First-principles data

crystal & space group & case & theory & remark & CBM depth below vacuum [eV] \\
\hline
Tl2SnAs2S6 & P-3 & (10-11) surface, ending in S over Tl, from the bulk band edges & r²SCAN+rVV10 & - & 4.62 \\
Cr$_{4}$BiAgO$_{14}$(100) slab & I4 & outermost layer O, subsurface O, a half-occupied layer of O and Cr, from the bulk band edges & DFT (r2SCAN) & - & 6.33 \\
BaPF$_{7}$(01-1) slab & P-1 & outermost layer F, subsurface F, F and P, from the bulk band edges & DFT (r2SCAN) & - & 2.23 \\
Pd$_{2}$BaS$_{4}$(001) slab & P2$_{1}$/m & outermost layer a half-occupied layer of Ba$_{2}$S$_{2}$, subsurface S, from the bulk band edges & DFT (r2SCAN) & - & 2.32 \\
Sn$_{2}$P$_{2}$Se$_{6}$ (tin hexaselenohypodiphosphate) & P2$_{1}$/c & (001) slab, outermost layer Se, subsurface Sn, from the bulk band edges & r²SCAN+rVV10 & - & 4.15 \\
Ba3Ga4O9 & P-1 & (100) surface, ending in O over Ba, Ba, O and O, from the bulk band edges & DFT (r2SCAN) & - & 1.42 \\
TaO$_{2}$ (tantalum(IV) oxide) & P2$_{1}$/c & (11-1) slab, outermost layer O, subsurface O and Ta, from the bulk band edges & hybrid DFT (HSE06) & - & 3.24 \\
In$_{2}$BaP$_{2}$(100) slab & P2$_{1}$/m & outermost layer In, subsurface P, from the bulk band edges & r²SCAN+rVV10 & - & 3.86 \\
BaLaAlTe4 & P2_1/m & (001)-oriented surface, top layer Ba, then Te, from the bulk band edges & r²SCAN+rVV10 & - & 2.17 \\
ferruccite (sodium borofluoride) & Cmcm & (010) slab, outermost layer 2 F, subsurface NaB, from the bulk band edges & DFT (r2SCAN) & - & 0.80 \\
Sr$_{2}$SiO$_{4}$ (distrontium silicate) & Fddd & (001) slab, slab thickness = 6.4 Å & PBEsol+D3(BJ) & - & 2.00 \\
Zn$_{2}$SnCs$_{2}$Te$_{4}$(010) slab & C2/m & slab thickness = 9.0 Å & N12-SX & - & 2.33 \\
Ag$_{2}$AsOF$_{5}$(110) slab & Imm2 & outermost layer F, subsurface Ag, from the bulk band edges & hybrid DFT (HSE06) & - & 4.57 \\
CrGeWO$_{6}$(110) slab & P4$_{2}$nm & outermost layer O (out of 3 O), subsurface 2 O (out of 3 O) and Cr$_{2}$Ge$_{2}$W$_{2}$O$_{6}$, from the bulk band edges & r²SCAN+U & - & 4.93 \\
CrAlMnO$_{4}$(001) slab & Imma & outermost layer a half-occupied layer of Mn, subsurface 2 O and 2 Cr, from the bulk band edges & r²SCAN+U & - & 1.94 \\
scottyite (Cu$_{2}$BaSi$_{2}$O$_{7}$) & - & (001) slab, outermost layer 2 O, subsurface 2 Cu, from the bulk band edges & DFT (r2SCAN) & - & 4.21 \\
LiUN2 & I41/amd & (101) surface, ending in Li over N, from the bulk band edges & DFT (r2SCAN) & - & 2.19 \\
vacancy-ordered layered perovskite caesium bismuth bromide(0001) slab & - & outermost layer CsBr$_{3}$, subsurface Bi, from the bulk band edges & r²SCAN+rVV10 & - & 3.50 \\
KPr(SO4)2 & P-1 & (010) surface, ending in O over O and K, from the bulk band edges & DFT (r2SCAN) & 4f levels left out & 1.29 \\
LiBiF6 & R-3 & (0001) surface, ending in half a plane of Li over 3 F, from the bulk band edges & DFT (r2SCAN) & - & 6.11 \\
GaZn$_{2}$CuTe$_{4}$(101) slab & I-42m & outermost layer a half-occupied layer of Cu, subsurface Te, from the bulk band edges & hybrid DFT (HSE06) & - & 3.53 \\
SrRuTaO6 & P312 & (10-11) surface, ending in 2 O over Ta, from the bulk band edges & hybrid DFT (HSE06) & - & 4.75 \\
InLa$_{3}$Te$_{6}$(110) slab & Cmc2$_{1}$ & outermost layer Te, subsurface La, Te, Te, La, Te, In and LaTe, from the bulk band edges & hybrid DFT (HSE06) & - & 3.85 \\
Ba2AuO2Br & R-3m & (11-20) surface, 4.3 Å film & r²SCAN+D4 & - & 0.90 \\